According to DFT (r2SCAN), Ba3Zn2Ge2 (space group C2/m) has a unit-cell volume of 437.1 Å³ and a number of atoms in the cell of 14.
At the DFT (r2SCAN) level, KBa2NbO5 (space group I4/mcm) shows a cell volume V of 670.3 Å³ and a number of formula units Z of 4.
At the PET-OMAD-S (machine-learned potential) level, GeSi5N8 (space group F-43m) shows a conventional cell volume of 477.9 Å³ and a number of formula units Z of 4.
According to WC, Zr5C2N3 (space group P-6m2) has a unit cell volume (Z = 1) of 126.5 Å³.